Simulation summary

Calculations on Ca1 Ga2 Mg2 N4 in Cm with HSE06 yield a calculated energy band gap of 2.87 eV.